Computed values

Hf3NNi [Cmcm, orthorhombic] was studied in BEEF-vdW, where its D(E) averaged from about 0.2 eV below to about 0.2 eV above EF equals 0.457 states/eV per atom.
TaTi3 [Pmm2, orthorhombic] was studied in DFT (r2SCAN), where its mean Bader basin volume V_Bader of Ti equals 14.5 Å3 and its mean Bader basin volume V_Bader of Ta equals 26.9 Å3.
AgLa8Mg2 [C2/m, monoclinic] was studied in DFT (r2SCAN), where its lightness (L*) equals 87, its CIELAB a* equals -2, its b* coordinate in CIELAB colour space equals 4 and its chroma in the CIE L*a*b* colour space equals 5.
Within DFT (r2SCAN), Ca2Zn3 [Immm, orthorhombic] is found to have a stiffness coefficient c11 of 98.8 GPa, a stiffness coefficient c12 of 37.5 GPa, a stiffness coefficient c13 of 17.5 GPa, a stiffness coefficient c22 of 70.1 GPa, a stiffness coefficient c23 of 24.5 GPa and a stiffness coefficient c33 of 79.0 GPa.
HfN4TiZr2 [P2/m, monoclinic] was studied in DFT (r2SCAN), where its mean Bader basin volume V_Bader of Hf equals 10.6 Å3, its mean Bader basin volume V_Bader of Zr equals 11.4 Å3, its mean Bader basin volume V_Bader of Ti equals 8.5 Å3 and its mean Bader basin volume V_Bader of N equals 12.2 Å3.
Within HISS, AgAlMo5Ru [Pmm2, orthorhombic] is found to have a calculated band-gap energy of 0.00 eV.
B4DyRu4 [I4_1/acd, tetragonal] was studied in DFT (r2SCAN), where its unscreened free-electron (Drude) plasma energy equals 2.22 eV, its smallest eigenvalue of the unscreened plasma frequency tensor equals 1.81 eV, its lowest plasmon frequency equals 22.70 eV, its total solar absorptance of an opaque surface equals 44 %, its VLT (10 nm film) equals 17 % and its bandwidth of hyperbolic dispersion equals 0.00 eV.
Within hybrid DFT (HSE06), IrLaSi [P4/nmm, tetragonal] is found to have a calculated band-gap energy of 0.45 eV. Measurements on IrLaSi (IrLaSi (ZrOS) type, P213) find a band gap of 0 eV (a metal, no gap).
Within DFT (r2SCAN), Al2SZr4 [C2/m, monoclinic] is found to have an imaginary part of the interband dielectric function at 0.5 eV of 36, an imaginary part of the interband dielectric function at 0.75 eV of 34, an imaginary part of the interband dielectric function at 1 eV of 28, an imaginary part of the interband dielectric function at 1.25 eV of 23, an imaginary part of the interband dielectric function at 1.5 eV of 21 and an imaginary part of the interband dielectric function at 2 eV of 18.
Co3O8Sr2 [P-1, triclinic] was studied in r2SCAN+U, where its modulus of elasticity in shear equals 49.3 GPa, its modulus of elasticity equals 132 GPa, its ν equals 0.34, its crystallographic density Dx equals 5.10 g/cm³, its bulk modulus equals 131 GPa and its universal elastic anisotropy index equals 2.2.
Within r2SCAN+rVV10, Ba2GaSnN [P21/m] is found to have a Pugh ratio (K/G) of 1.73, a vl of 3.71 km/s, a transverse acoustic velocity of 2.12 km/s, a mean sound speed of 2.36 km/s, a Debye temperature θD of 228 K and a theoretical minimum κL of 0.47 W m-1 K-1.
Within DFT (r2SCAN), NaBaGaS3 [Pnma] is found to have a number of electrons in occupied 5p states per Ba atom of 6.0, a barium 5p band centre (filled states only, valence band top at zero) of -12.02 eV, a number of electrons in occupied 4s states per Ga atom of 0.9, a gallium 4s band centre (filled states only, valence band top at zero) of -7.34 eV, a number of electrons in occupied 4p states per Ga atom of 1.8 and a number of electrons in occupied 3p states per S atom of 5.0.
Within DFT (r2SCAN), In4MgPd2 [R-3m, rhombohedral] is found to have a number of electrons in occupied 4d states per Pd atom of 9.4, a Pd 4d-band center vs. EF (occupied states) of -3.43 eV, a number of electrons in occupied 5s states per In atom of 1.2, an In 5s-band center vs. EF (occupied states) of -5.42 eV, a number of electrons in occupied 5p states per In atom of 2.0 and an In 5p-band center vs. EF (occupied states) of -2.87 eV.
Within DFT (r2SCAN), β-AlNaO2 is found to have an average Bader charge of Na of 0.87 e, an average Bader charge of Al of 2.56 e and an average Bader charge of O of -1.71 e.
Within HSE06+D3(BJ), PdPt5S12 [C2/m, monoclinic] (under uniaxial strain of -0.8% in the [100] direction) is found to have a calculated band-gap energy of 1.28 eV.
Within r2SCAN+rVV10, the (100) surface of LaO4Sb [P2_1/c, monoclinic] is found to have a surface energy γ of 1.08 J/m2.